Simulation summary

HgMgTeSe (space group Cm) | PBEsol | unit cell volume 486.2 Å³ | number of formula units Z 4